Computed values

rhombohedral CdMg3S3Se (R3m, rhombohedral)
functional: r2SCAN+rVV10
unit cell volume (hexagonal axes): 573.2 Å³
number of atoms in the cell: 24
volume per atom: 23.88 Å³